Calculated properties

Crystal	Symmetry	Case	Functional	Result
KZrTe2	-	(11-20) thin film, ~8 Å thick, indexed on the ordered crystal's axes	PBEsol	density of states within about 0.2 eV of the Fermi level 0.577 states/eV per atom
Hf2CSn MAX phase	P63/mmc	shear strain of +2.25% between the [1-100] and [0001] directions	r2SCAN	density of states within about 0.2 eV of the Fermi level 0.356 states/eV per atom; energy relative to the unstrained cell 2.967 meV/atom; shear stress 2.391 GPa